{"formula": "B3 Lu1 O8 Si1", "sg": "Pna2_1", "xc": "DFT-r2SCAN", "ν of the strongest IR band within 770–1250 cm⁻¹ [cm-1]": 843, "fraction of the full-spectrum IR intensity in the strongest line between 770 and 1250 cm⁻¹ [%]": 9, "integrated intensity of the strongest infrared band in the 770–1250 cm⁻¹ region [km/mol per formula unit]": 1095, "volume-normalised total infrared band strength in the range 770–1250 cm⁻¹ [km/mol per Å³]": 79.93}